Within Boltzmann equation in r²SCAN+U, Ba2CuScO4 (P4/mmm) is found to have a share of the lattice thermal conductivity that is tunnelling between modes at 300 K by the Boltzmann equation in r2SCAN+U of 7.00 %, a ratio of the best direction's lattice thermal conductivity to the worst's at 300 K by the Boltzmann equation in r2SCAN+U of 1.28, a lattice thermal conductivity in its worst direction at 300 K by the Boltzmann equation in r2SCAN+U of 3.40 W/(m K), a mean width of the phonons, as a share of their frequency, at 300 K by the Boltzmann equation in r2SCAN+U of 3.90 % and a mean lattice thermal conductivity at 300 K by the Boltzmann equation in r2SCAN+U of 4.03 W/(m K).
Within Boltzmann equation in r²SCAN+U, CuWO₃F₂ (P2₁/m, No. 11) is found to have a share of the lattice thermal conductivity that is tunnelling between modes at 300 K by the Boltzmann equation in r2SCAN+U of 14.93 % and a mean width of the phonons, as a share of their frequency, at 300 K by the Boltzmann equation in r2SCAN+U of 4.02 %.